PBEsol predicts that YScC3N6 [Cm] has a cell volume V (22 atoms) of 255.4 Å³ and a volume per atom of 11.61 Å³.

OFR2 predicts that Ta2WMo [Fm-3m] has a unit cell volume of 264.6 Å³ and a number of formula units Z of 4.

SevenNet-l3i5 (machine-learned potential) predicts that tetragonal Ba₂TiTaO₆ [P4/mmm, tetragonal] has a unit cell volume (10 atoms) of 137.5 Å³.

PET-OMAD-S (machine-learned potential) predicts that orthorhombic Li₂ScInTe₄ [Fdd2, orthorhombic] has a unit cell volume of 1637 Å³, a number of formula units Z of 8 and a volume per atom of 25.58 Å³.

r2SCAN predicts that hexagonal Ti₆Sb₂P [P-62m, hexagonal] has a cell volume (9 atoms) of 156.4 Å³.

optB88-vdW gives hexagonal TiPt₂Ga [P6₃/mmc, hexagonal] a unit-cell volume (8 atoms) of 130.9 Å³.

SevenNet-l3i5 (machine-learned potential) gives FeCo2Ni [P2/m] a volume of the conventional unit cell (4 atoms) of 44.72 Å³.

r2SCAN gives tetragonal ZrPd₄Zn₅ [P4/mmm, tetragonal] a unit cell volume of 147.8 Å³ and a number of atoms in the cell of 10.

PET-OMAD-S (machine-learned potential) gives M'-yttrium tantalate a unit cell volume (12 atoms) of 145.2 Å³ and a volume per atom of 12.10 Å³.

r2SCAN predicts that trigonal Cs₃AcAsO₃(AsO₄) [P3m1, trigonal] has a conventional cell volume (Z = 1) of 282.0 Å³.

r2SCAN predicts that cubic Fe₂TaGe [Fm-3m, cubic] has a volume of the unit cell (Z = 4) of 208.5 Å³.

PBEsol predicts that In7As6Sb [I-4m2] has a volume of the unit cell of 815.6 Å³ and a number of formula units Z of 2.